First-principles data

ScOs2 (Fd-3m), compare: structure by PBEsol against the same structure => energy in PBEsol above the lower structure in its try's report 70 meV per atom